monoclinic La5Ni4 (C2/m)
functional: DFT (r2SCAN)
average Bader charge of La: 0.98 e
average Bader charge of Ni: -1.22 e

triclinic C13H10ClN3O3 (P-1)
functional: r²SCAN+rVV10
average Bader charge of C: 0.49 e
average Bader charge of H: 0.13 e
average Bader charge of O: -1.20 e
average Bader charge of N: -1.30 e
average Bader charge of Cl: -0.21 e

monoclinic ClRbTe2Th (P2_1/m)
functional: r²SCAN+rVV10
average Bader charge of Rb: 0.83 e
average Bader charge of Th: 2.17 e
average Bader charge of Te: -1.13 e
average Bader charge of Cl: -0.74 e

tetragonal RhTi2 (I4/mmm)
functional: DFT (r2SCAN)
average Bader charge of Rh: -1.61 e